orthorhombic YNi6Pd6 [Immm] / r2SCAN meta-GGA / enthalpy of formation -0.23 eV per atom
Sn2GeSi [Pmm2] / DFT (PBEsol) / enthalpy of formation 0.11 eV per atom
rhombohedral Sn2BiSb [R-3m] / r2SCAN+rVV10 / enthalpy of formation 0.03 eV per atom
tetragonal CaPtAuAl2 [P4/nmm] / r2SCAN meta-GGA / enthalpy of formation -0.90 eV per atom
tetragonal La5In3O [I4/mcm] / r2SCAN meta-GGA / enthalpy of formation -1.17 eV per atom
marcasite-type RuAs2 / revPBE+D3 / enthalpy of formation -0.45 eV per atom
ZrxTa1−xC (x = 0.5) [Fm-3m], random-alloy phase / r2SCAN meta-GGA / enthalpy of formation -0.87 eV per atom
ZnGaVO4 [C2/m] / r2SCAN+U / enthalpy of formation -2.20 eV per atom
SrMgIrZn [R3m] / r2SCAN meta-GGA / enthalpy of formation -0.29 eV per atom
monoclinic CaZnSi [C2/m] / optB88-vdW (remark: doubtful: it includes the strain energy of another functional's geometry) / enthalpy of formation -0.44 eV per atom
monoclinic C12H18N4O2 [C2/c] / r2SCAN+rVV10 / enthalpy of formation -0.19 eV per atom
YCd4O(BO3)3 [Cm] / revPBE / enthalpy of formation -1.89 eV per atom
hexagonal Ag3F4 [P63/m] / r2SCAN meta-GGA / enthalpy of formation -1.21 eV per atom
orthorhombic ordered Nb0.5Ta0.5B [Pmc21] / r2SCAN meta-GGA / enthalpy of formation -0.86 eV per atom
cubic BaCu8Te6S [Pm-3] / r2SCAN meta-GGA / enthalpy of formation -0.30 eV per atom
CaMg9Au2 [I41/amd] / r2SCAN meta-GGA / enthalpy of formation -0.28 eV per atom
Al3InTe4 [I-42m] / DFT (PBEsol) / enthalpy of formation -0.09 eV per atom
triclinic C16H12F6N2O2Pd [P-1] / r2SCAN+rVV10 / enthalpy of formation -0.48 eV per atom
tetragonal ordered TaGa1.5Al1.5 [P-4m2] / r2SCAN meta-GGA / enthalpy of formation -0.32 eV per atom
tetragonal Sc2ZrZn [P4/mmm] / rev-vdW-DF2 / enthalpy of formation -0.22 eV per atom
Sc4TeS2 [Cmcm] / r2SCAN meta-GGA / enthalpy of formation -1.59 eV per atom
rhombohedral Ba2Ni2Ga [R-3m] / r2SCAN+rVV10 / enthalpy of formation -0.24 eV per atom
rhombohedral InSiSe3 [R-3] / r2SCAN+rVV10 / enthalpy of formation -0.61 eV per atom
hexagonal ScZrCu4Ga2 [P-6m2] / r2SCAN meta-GGA / enthalpy of formation -0.39 eV per atom